DFT-r2SCAN run on Sr3PN (Cm) finished: volume of the conventional unit cell (30 atoms) = 827.9 Å³
MACE-MPA-0 (machine-learned potential) run on Al3FeIr4 (P4/mmm) finished: volume of the conventional unit cell (Z = 1) = 110.0 Å³
r2SCAN+U run on MgV3O8 (P21/c) finished: volume of the conventional unit cell (Z = 4) = 595.7 Å³
r2SCAN+D4 run on SSeW (R3m) finished: volume of the conventional unit cell (hexagonal axes) = 174.8 Å³, number of atoms in the cell = 9
DFT-r2SCAN run on I6Sb2Sc6Te (P-3m1) finished: volume of the conventional unit cell = 475.2 Å³, number of formula units Z = 1
DFT-r2SCAN run on BaO6Pt2 (P-31m) finished: volume of the conventional unit cell = 138.0 Å³, number of atoms in the cell = 9, volume per atom = 15.33 Å³
PET-MAD-S 1.6 (machine-learned potential) run on LiSe2Y (P3m1) finished: volume of the conventional unit cell (4 atoms) = 101.7 Å³
DFT-PBEsol run on Hf2N3Na (P-3m1) finished: volume of the conventional unit cell = 75.11 Å³, number of formula units Z = 1
optB88-vdW run on AgPdPtS3 (C2/m) finished: volume of the conventional unit cell (24 atoms) = 450.6 Å³, volume per atom = 18.77 Å³
DFT-r2SCAN run on HgInMg (P-62m) finished: volume of the conventional unit cell (9 atoms) = 204.5 Å³
SCAN run on SrCaFeH6 (F-43m) finished: volume of the conventional unit cell (Z = 4) = 373.5 Å³, volume per atom = 10.38 Å³
DFT-r2SCAN run on AlLaPd (P-62m) finished: volume of the conventional unit cell = 198.3 Å³, number of formula units Z = 3
PET-MAD-S 1.6 (machine-learned potential) run on LiO3V (R-3) finished: volume of the conventional unit cell (hexagonal axes, Z = 6) = 291.2 Å³, volume per atom = 9.707 Å³
DFT-r2SCAN run on IrNi3O4 (Pm-3m) finished: volume of the conventional unit cell (8 atoms) = 78.00 Å³
DFT-r2SCAN run on In5P2Sb3 (Imm2) finished: volume of the conventional unit cell = 621.8 Å³, number of formula units Z = 2, volume per atom = 31.09 Å³
DFT-r2SCAN run on La3Ge6N11 (P4bm) finished: volume of the conventional unit cell = 568.0 Å³, number of atoms in the cell = 40, volume per atom = 14.20 Å³
revTPSS run on face-centered cubic Cu finished: volume of the conventional unit cell = 45.27 Å³, number of atoms in the cell = 4
PET-OMat-S (machine-learned potential) run on Ge2HgSnTe4 (Cmmm) finished: volume of the conventional unit cell = 466.2 Å³, number of formula units Z = 2
HISS run on C2TaV3Zn2 (P3m1) finished: volume of the conventional unit cell = 98.48 Å³, number of atoms in the cell = 8
MACE-MPA-0 (machine-learned potential) run on LiNbO3-type O3SnZn finished: volume of the conventional unit cell (hexagonal axes, Z = 6) = 351.2 Å³, volume per atom = 11.71 Å³
r2SCAN+D3(BJ) run on Ga2SeTe (P-6m2) finished: volume of the conventional unit cell = 219.0 Å³, number of formula units Z = 2
PBE+U run on Ni2O9Sc2Sr4 (Fmmm) finished: volume of the conventional unit cell (68 atoms) = 1041 Å³
DFT-HSE06 run on CrAl3 (I4/mmm) (remark: not the ground state; doubtful) finished: volume of the conventional unit cell = 121.2 Å³, number of atoms in the cell = 8
WC run on BaO2Sr (P4/mmm) finished: volume of the conventional unit cell = 76.21 Å³, number of formula units Z = 1, volume per atom = 19.05 Å³